DFT results

When SrAu3Si2 in C2/m is calculated with r²SCAN, the Re ε_r at 633 nm wavelength is -5.5 and the imaginary relative permittivity (2nk) at 633 nm is 15.
We ran r²SCAN on Ni2ZnAl in Fm-3m and found that its Re ε_r at 633 nm wavelength is -5.6 and its imaginary relative permittivity (2nk) at 633 nm is 10.
When Zr2Ni2Ga in P4/mbm is calculated with r²SCAN, the Re ε_r at 633 nm wavelength is 4.1 and the imaginary relative permittivity (2nk) at 633 nm is 20.
We ran r²SCAN on Sc6SnAs3P2 in C2/m and found that its Re ε_r at 633 nm wavelength is 8.1 and its imaginary relative permittivity (2nk) at 633 nm is 13.
We ran r²SCAN on RhCu2Sn4 in R-3m and found that its Re ε_r at 633 nm wavelength is -6.7 and its imaginary relative permittivity (2nk) at 633 nm is 24.
When RhPd3Pt2 in P4/mmm is calculated with r²SCAN, the Re ε_r at 633 nm wavelength is -23 and the imaginary relative permittivity (2nk) at 633 nm is 23.
When U3Sb4 in I-43d is calculated with r²SCAN+rVV10, the Re ε_r at 633 nm wavelength is 9.1 and the imaginary relative permittivity (2nk) at 633 nm is 20.
When MgPd14Sb in P4/mmm is calculated with r²SCAN, the Re ε_r at 633 nm wavelength is -12 and the imaginary relative permittivity (2nk) at 633 nm is 20.
We ran r²SCAN on ScNi2Sn3 in I4/mmm and found that its Re ε_r at 633 nm wavelength is -2.3 and its imaginary relative permittivity (2nk) at 633 nm is 21.
We ran r²SCAN on NiPt6Si2 in C2/m and found that its Re ε_r at 633 nm wavelength is -9.5 and its imaginary relative permittivity (2nk) at 633 nm is 22.
When BaSnTe2F in P4/nmm is calculated with r²SCAN+rVV10, the Re ε_r at 633 nm wavelength is 6.7 and the imaginary relative permittivity (2nk) at 633 nm is 12.
When Hf2TiInC in P4/mmm is calculated with r²SCAN, the Re ε_r at 633 nm wavelength is 15 and the imaginary relative permittivity (2nk) at 633 nm is 12.